First-principles data

La2Au3Zn4Ga [P-4m2] was studied in DFT (r2SCAN), where its energy above hull equals 20 meV/atom, its cohesive energy equals 3.28 eV/atom, its states at Fermi level equals 0.61 per eV per atom, its unenhanced Sommerfeld coefficient equals 14.4 mJ/(mol K²), its density equals 9.75 g/cm³ and its formation energy with spin-orbit coupling equals -0.616 eV/atom. Within DFT (r2SCAN), Ti2Rh9Cu [P4/mmm] is found to have an energy above hull of 22 meV/atom, a cohesive energy of 5.62 eV/atom, a states at Fermi level of 0.80 per eV per atom, an unenhanced Sommerfeld coefficient of 22.6 mJ/(mol K²) and a density of 10.94 g/cm³.